DFT results

1. Si2CGe (Pmm2), -1.5% uniaxial strain along [010]: optB86b-vdW (remark: doubtful) strain energy 1.743 meV atom⁻¹
2. Cu2ZnSnSe3Te (Cm), +2.4% equibiaxial strain in (001), other strain components zero: PET-MAD-S 1.6 (machine-learned potential) strain energy 10.25 meV atom⁻¹, ⟨σ_∥⟩ (tension positive) 2.665 GPa
3. Ca5Au4Mg (P4/mmm), +2.4% uniaxial strain along [001]: SevenNet-0 (machine-learned potential) strain energy 1.112 meV atom⁻¹, stress along the uniaxial loading direction (positive for tension) 0.598 GPa
4. RuRhCo6 (Pmm2), biaxially strained by -1% in the (001) plane: GGA-PBEsol (remark: doubtful) strain energy 3.467 meV atom⁻¹
5. Li2GeSe2Te (Imm2), +3% biaxial strain in the (001) plane, other dimensions held: GGA-PBEsol strain energy 9.037 meV atom⁻¹, ⟨σ_∥⟩ (tension positive) 1.798 GPa
6. 2H-CuAlO2 (P63/mmc), +1% biaxial strain in the (10-10) plane: r²SCAN strain energy 2.859 meV atom⁻¹, ⟨σ_∥⟩ (tension positive) 4.859 GPa
7. Pt8Sn (I4/mmm), biaxially strained by -0.8% in the (110) plane: PET-OMat-S (machine-learned potential) strain energy 0.631 meV atom⁻¹, ⟨σ_∥⟩ (tension positive) -0.862 GPa
8. ZnAlAsSe (R3m), biaxially strained by -1.5% in the (0001) plane: PBEsol+D3 strain energy 4.790 meV atom⁻¹, ⟨σ_∥⟩ (tension positive) -2.348 GPa
9. CeCoGeH (P4/nmm), -1.6% biaxial strain in the (110) plane: CHGNet 0.3.0 (machine-learned potential) (remark: doubtful: it relaxed to a cell whose proportions differ from the given one's by over 8%) strain energy 2.505 meV atom⁻¹, ⟨σ_∥⟩ (tension positive) -1.726 GPa
10. Cr2Hf2C3 (R3m), +2% biaxial strain in the (10-10) plane, other dimensions held: PET-OMat-S (machine-learned potential) strain energy 12.51 meV atom⁻¹, ⟨σ_∥⟩ (tension positive) 7.981 GPa
11. Mn2Ga2Si (P-3m1), biaxially strained by -1% in the (0001) plane: DFT-LDA strain energy 3.679 meV atom⁻¹, ⟨σ_∥⟩ (tension positive) -3.953 GPa
12. UFe2P2 (P4/nmm), biaxially strained by +1.5% in the (001) plane: MACE-MPA-0 (machine-learned potential) strain energy 4.673 meV atom⁻¹, ⟨σ_∥⟩ (tension positive) 3.587 GPa
13. Sc2YAl2N5 (R3m), biaxially strained by -1.5% in the (0001) plane: GGA-PBEsol strain energy 7.593 meV atom⁻¹, ⟨σ_∥⟩ (tension positive) -7.816 GPa
14. Cu2InGaTe4 (I-42m), +1% biaxial strain in the (001) plane: GGA-PBEsol strain energy 1.047 meV atom⁻¹, ⟨σ_∥⟩ (tension positive) 0.601 GPa
15. Ge5SSe2Te2 (R3m), +1% biaxial strain in the (0001) plane: r²SCAN strain energy 1.373 meV atom⁻¹, ⟨σ_∥⟩ (tension positive) 0.896 GPa
16. MnCoZn4 (P4/mmm), -3% uniaxial strain along [100]: PET-OMat-S (machine-learned potential) strain energy 3.269 meV atom⁻¹, stress along the uniaxial loading direction (positive for tension) -2.848 GPa